DFT results

At the r2SCAN level, interstitial H in Ta3Ru (space group Pm-3n) shows a H–host binding energy for a single guest atom of 0.07 eV, a relaxation volume of one H interstitial of 2.5 Å^3 and a change in total cell magnetisation on addition of one hydrogen atom of 0.00 μB.